Calculated properties

- titanium iridium germanide (TiIrGe) [Ima2, no. 46]: r2SCAN volume of the unit cell (Z = 12) 543.6 Å³
- calcium magnesium tungsten nitride (Ca2MgWN4) [Pmn2_1, no. 31]: r2SCAN volume of the unit cell 246.2 Å³, number of atoms in the cell 16
- AlAsO4 [I-4, no. 82]: PBEsol volume of the unit cell 197.4 Å³, number of atoms in the cell 12
- hafnium zirconium platinum germanide (HfZr3Pt4Ge4) [P-43m, no. 215]: PBEsol volume of the unit cell 229.7 Å³, number of formula units Z 1
- Ga3AlAsSb3 [Pmm2, no. 25]: vdW-DF3-opt2 volume of the unit cell 220.9 Å³, number of formula units Z 1
- intermetallic Co4Ni5In [P4/mmm, no. 123]: r2SCAN volume of the unit cell (10 atoms) 117.0 Å³
- Re4S5SeTe2 [P3m1, no. 156]: rev-vdW-DF2 volume of the unit cell (12 atoms) 234.8 Å³
- Tl2TeBr6 [P4/mnc, no. 128]: PBE+D3 (remark: D3 may have made this false) volume of the unit cell (Z = 2) 620.8 Å³